r2SCAN with HSE06 band edges gives Al on the Zn site (AlZn) in ZnBa3ON2 in P4/mmm, tetragonal (growth conditions giving the lowest defect formation energy) an E_f(q = +1, E_F = E_VBM) of 0.70 eV, an E_f(q = 0, E_F = E_VBM) of 1.75 eV and an E_f(q = -1, E_F = E_VBM) of 3.13 eV. r2SCAN+rVV10 with HSE06 band edges gives a native S interstitial (S_i) in delta-germanium disulfide (growth conditions giving the lowest defect formation energy) (remark: further charges may be stable) an E_f(q = +2, E_F = E_VBM) of 0.07 eV, an E_f(q = +1, E_F = E_VBM) of 0.64 eV, an E_f(q = 0, E_F = E_VBM) of 1.22 eV, an E_f(q = -1, E_F = E_VBM) of 4.40 eV and an E_f(q = -2, E_F = E_VBM) of 7.54 eV. r2SCAN+rVV10 with HSE06 band edges predicts that La on Sr's site in Sr2MgSb2 in Cmc21 (site 4a at 0 0.03 0, in the growth that favours it most) has an E_f(q = +1, E_F = E_VBM) of -0.60 eV and an E_f(q = 0, E_F = E_VBM) of 0.74 eV. r2SCAN with HSE06 band edges predicts that Mg on the Ga site (MgGa) in AlGaO3 in R32, rhombohedral (growth conditions giving the lowest defect formation energy) (remark: further charges may be stable) has an E_f(q = +1, E_F = E_VBM) of 2.08 eV, an E_f(q = 0, E_F = E_VBM) of 1.93 eV and an E_f(q = -1, E_F = E_VBM) of 3.25 eV.